Computed values

- rhombohedral NiTe (R3m, no. 160): CHGNet 0.3.0 (machine-learned potential) unit cell volume (hexagonal axes) 352.5 Å³, number of formula units Z 9
- monoclinic BaCaCu (P21/m, no. 11): r2SCAN unit cell volume 227.4 Å³, number of atoms in the cell 6
- tetragonal EuCu2Sb2 (P4/nmm, no. 129): r2SCAN unit cell volume (Z = 2) 218.3 Å³
- rhombohedral LaSiO (R-3m, no. 166): PBEsol unit cell volume (hexagonal axes) 353.6 Å³, number of formula units Z 6
- SrAgGaSn2 (I-4m2): r2SCAN unit cell volume 261.8 Å³, number of atoms in the cell 10, volume per atom 26.18 Å³
- orthorhombic Al5GaP5As (Pmm2, no. 25): HSE06 unit cell volume 250.7 Å³, number of atoms in the cell 12
- tetragonal Cs2Li5SbTe2 (I4/mmm, no. 139): HSE06+D3 unit cell volume 504.0 Å³, number of formula units Z 2, volume per atom 25.20 Å³
- tetragonal Rh5PtAu2Zn4 (I4/mmm, no. 139): r2SCAN unit cell volume 341.8 Å³, number of formula units Z 2
- Sn2Pb3Si3 (R3m): SCAN unit cell volume (hexagonal axes, 24 atoms) 750.6 Å³
- tetragonal NiAu4Cd (P4/mmm, no. 123): HSE06 unit cell volume 100.3 Å³, number of formula units Z 1
- tetragonal Mn13Si3 (P4mm, no. 99): r2SCAN unit cell volume (16 atoms) 200.6 Å³, volume per atom 12.54 Å³
- trigonal TiHfS4 (P3m1, no. 156): PBE+D3(BJ) unit cell volume 121.4 Å³, number of formula units Z 1
- SeO2 (C2/c): rev-vdW-DF2 (remark: doubtful: it relaxed to a cell whose proportions differ from the given one's by over 8%) unit cell volume 182.8 Å³, number of formula units Z 4
- orthorhombic GeSiCSn (Pmm2, no. 25): PBEsol unit cell volume 71.72 Å³, number of formula units Z 1, volume per atom 17.93 Å³
- tetragonal BaNi2Ga2 (I4/mmm, no. 139): PBEsol unit cell volume (10 atoms) 183.6 Å³
- body-centered cubic Ta: PBEsol unit cell volume 35.36 Å³, number of atoms in the cell 2, volume per atom 17.68 Å³
- tetragonal Cs4InSbBr12 (P4/mmm, no. 123): r²SCAN+rVV10 unit cell volume (Z = 1) 622.4 Å³
- tetragonal ZrRu2Ge2 (I4/mmm, no. 139): r2SCAN unit cell volume (Z = 2) 166.0 Å³
- tetragonal TiNb2N3 (I4/mmm, no. 139): PET-OMat-S (machine-learned potential) unit cell volume (Z = 2) 127.6 Å³
- rhombohedral HfHCl (R-3m, no. 166): r²SCAN+rVV10 unit cell volume (hexagonal axes, Z = 6) 271.6 Å³
- triclinic V4O3F9 (P1, no. 1): r²SCAN+U unit cell volume 400.0 Å³, number of formula units Z 2, volume per atom 12.50 Å³
- Sc3GaO6 (R3): PBE unit cell volume (hexagonal axes) 342.9 Å³, number of atoms in the cell 30
- cubic NiSi2 (Fm-3m, no. 225): vdW-DF-C09 unit cell volume (Z = 4) 160.3 Å³
- hexagonal Nb3AsP2 (P-6m2, no. 187): LDA unit cell volume 94.68 Å³, number of formula units Z 1